Computed values

We ran r2SCAN+rVV10 on 77.9TiO2–16.3Ta2O5–5.8PbO glass (mol%) (remark: a learned potential made the glass) and found that its harmonic heat capacity (100 K) is 0.175 J/(g K), its harmonic heat capacity (150 K) is 0.271 J/(g K), its harmonic heat capacity (200 K) is 0.347 J/(g K), its harmonic heat capacity (250 K) is 0.405 J/(g K), its harmonic heat capacity (300 K) is 0.448 J/(g K) and its harmonic heat capacity (400 K) is 0.504 J/(g K).
We ran r2SCAN on glassy Fe59P23W11Nb7 (remark: a learned potential made the glass) and found that its harmonic heat capacity (500 K) is 0.360 J/(g K) and its harmonic heat capacity (600 K) is 0.364 J/(g K).
We ran r2SCAN+rVV10 on 67.5SiO2–23.8La2O3–8.6Al2O3 glass (mol%) (remark: a learned potential made the glass) and found that its harmonic heat capacity (100 K) is 0.206 J/(g K), its harmonic heat capacity (150 K) is 0.301 J/(g K), its harmonic heat capacity (200 K) is 0.376 J/(g K), its harmonic heat capacity (250 K) is 0.436 J/(g K), its harmonic heat capacity (300 K) is 0.485 J/(g K) and its harmonic heat capacity (400 K) is 0.554 J/(g K).
When Sb24Te44Se32 glass is calculated with r2SCAN+rVV10 (remark: a learned potential made the glass), the harmonic heat capacity (500 K) is 0.223 J/(g K) and the harmonic heat capacity (600 K) is 0.224 J/(g K).
When amorphous Si73H27 at 2.090 g/cm³ is calculated with r2SCAN+rVV10 (remark: a learned potential made the glass), the harmonic heat capacity (500 K) is 0.983 J/(g K) and the harmonic heat capacity (600 K) is 1.02 J/(g K).
We ran r2SCAN+rVV10 on Al0.9Mg0.1O0.58N0.58 glass (remark: a learned potential made the glass) and found that its harmonic heat capacity (500 K) is 1.01 J/(g K) and its harmonic heat capacity (600 K) is 1.07 J/(g K).
We ran r2SCAN+rVV10 on Ge22Sb5Te49Se24 glass (remark: a learned potential made the glass) and found that its harmonic heat capacity (100 K) is 0.184 J/(g K), its harmonic heat capacity (150 K) is 0.210 J/(g K), its harmonic heat capacity (200 K) is 0.222 J/(g K), its harmonic heat capacity (250 K) is 0.228 J/(g K), its harmonic heat capacity (300 K) is 0.232 J/(g K) and its harmonic heat capacity (400 K) is 0.236 J/(g K).
When 53.7HfO2–32ZrO2–7.4Ta2O5–6.9Al2O3 glass (mol%) is calculated with r2SCAN+rVV10 (remark: a learned potential made the glass), the harmonic heat capacity (100 K) is 0.132 J/(g K), the harmonic heat capacity (150 K) is 0.202 J/(g K), the harmonic heat capacity (200 K) is 0.257 J/(g K), the harmonic heat capacity (250 K) is 0.299 J/(g K), the harmonic heat capacity (300 K) is 0.330 J/(g K) and the harmonic heat capacity (400 K) is 0.371 J/(g K).